Q: What does r2SCAN+rVV10 give for LiTiCoSn (space group F-43m)?
A: The cell volume is 221.1 Å³, the number of formula units Z is 4 and the volume per atom is 13.82 Å³.

Task: estimate the DFT-PBEsol result for Rb$_2$AgCl$_7$ (space group I4/mmm).
Answer: cell volume (20 atoms) 573.3 Å³

Task: estimate the DFT-r2SCAN result for Rb2Li2SnO4 (space group P-1).
Answer: cell volume 293.6 Å³ and number of atoms in the cell 18

Q: What does DFT-r2SCAN give for Sr2Au3As (space group Fmmm)?
A: The cell volume (48 atoms) is 1209 Å³ and the volume per atom is 25.18 Å³.

Q: What does vdW-DF2 give for CCl2OS (space group P21/c)?
A: The cell volume is 436.7 Å³, the number of formula units Z is 4 and the volume per atom is 21.84 Å³.

Q: What does DFT-r2SCAN give for Ti$_2$Fe$_3$Al (space group P4/mmm)?
A: The cell volume (6 atoms) is 73.67 Å³.

Q: What does PET-OMat-S (machine-learned potential) give for YLu3Zr2P6 (space group Amm2)?
A: The cell volume is 488.6 Å³ and the number of atoms in the cell is 24.

Task: estimate the DFT-r2SCAN result for NaCo4As12 (space group Im-3).
Answer: cell volume 564.4 Å³, number of atoms in the cell 34 and volume per atom 16.60 Å³

Task: estimate the DFT-PBE result for BaPbTi$_2$O$_6$ (space group Cm).
Answer: cell volume (Z = 2) 268.2 Å³

Task: estimate the MACE-MPA-0 (machine-learned potential) result for Co2GeSi2 (space group I4/mmm).
Answer: cell volume 139.9 Å³ and number of atoms in the cell 10

Q: What does DFT-PBEsol give for Nb$_3$Mn (space group P4/nmm) (remark: not the ground state)?
A: The cell volume is 126.4 Å³ and the number of atoms in the cell is 8.

Task: estimate the DFT-r2SCAN result for NaCuB3Se (space group I4/mmm).
Answer: cell volume (Z = 4) 319.9 Å³